TlAgHg2Te4 in I-42m
functional: r2SCAN+rVV10
total spin moment: 0.00 μB per formula unit

Co3NiMn4 in Im-3m
functional: PBEsol
magnetic moment: 16.81 μB per formula unit

Sc3Zn3N in Fd-3m
functional: r2SCAN+rVV10
magnetic moment: 0.00 μB per formula unit

Rb2Rh2NpS6 in C2/m
functional: r2SCAN
total spin moment: 0.00 μB per formula unit

CdMnSSe in Cm
functional: SCAN
remark: another spin order may be lower
total magnetic moment: 5.0 μB per formula unit

LaNi2BP2 in I4/mmm
functional: r2SCAN
total spin moment per formula unit: 0.00 μB

Ba2CoO4 in P21/c
functional: r2SCAN+U
net magnetic moment per formula unit: 0.00 μB

MgCr2F12 in P-1
functional: r2SCAN+U+rVV10
total spin moment per formula unit: 2.00 μB

HgB4O7 in Pmn21
functional: HSE06
magnetic moment per formula unit: 0.00 μB

AgPdF3 in R-3c
functional: r2SCAN
total magnetic moment per formula unit: 0.00 μB

BiRhO3 in R3c
functional: r2SCAN
net moment: 0.00 μB per formula unit

NpCo2Ge2 in I4/mmm
functional: HISS
remark: doubtful: the cells may be in different spin or electronic states, so their differences needn't come from the stated change; other calculations of this phase find no net moment
magnetic moment: 3.22 μB/formula unit

EuAs2O4I in P4/mmm
functional: r2SCAN
remark: another spin order may be lower
net moment: 6.18 μB/formula unit

Sc2Fe3Al in R-3m
functional: r2SCAN
total magnetic moment: 0.00 μB/formula unit

Rb2PdCr2Te4 in P42/nnm
functional: r2SCAN+rVV10
magnetic moment per formula unit: 6.00 μB

Fe2Co2Si in R-3m
functional: HSE06
net magnetic moment: 8.64 μB/formula unit

Sc2Ga5Te2 in I4/mmm
functional: r2SCAN
net moment: 0.00 μB per formula unit

Ti3CuAl8 in P4/mmm
functional: r2SCAN
net moment: 0.00 μB per formula unit

Fe2PtPd in I4/mmm
functional: PBE
remark: another spin order may be lower
net magnetic moment: 6.86 μB per formula unit

TiRuGe in Pnma
functional: r2SCAN
magnetic moment per formula unit: 0.00 μB

Th2Ir2Si in C2/c
functional: r2SCAN
total spin moment: 0.00 μB per formula unit

Zr10V3Ge in P63/mmc
functional: PBE
magnetic moment per formula unit: 0.00 μB

CrSi4NbN6 in P-3m1
functional: PBEsol
remark: another spin order may be lower
magnetic moment: 3.21 μB/formula unit

SrGaSbO5 in C2/c
functional: r2SCAN
net magnetic moment per formula unit: 0.00 μB

UBr3F in C2/m
functional: r2SCAN+rVV10
remark: the magnetic order is undecided
net magnetic moment per formula unit: 2.0 μB

MgAu8Sb in P4/m
functional: r2SCAN+rVV10
magnetic moment: 0.00 μB/formula unit

Mn2SiO4 in Fd-3m
functional: LDA
remark: not the ground state
magnetic moment: 9.52 μB per formula unit

MgMnTe2 in P-4m2
functional: TPSS
total magnetic moment per formula unit: 0.00 μB

TiV12 in I4/m
functional: PBE
magnetic moment per formula unit: 0.00 μB

ScInO in R-3m
functional: r2SCAN
magnetic moment: 0.00 μB per formula unit

L10 FePt in P4/mmm
functional: PBEsol+SOC
magnetic moment: 3.17 μB per formula unit

La7In3 in Cmmm
functional: r2SCAN+rVV10
remark: the magnetic order is undecided
magnetic moment: 0.61 μB/formula unit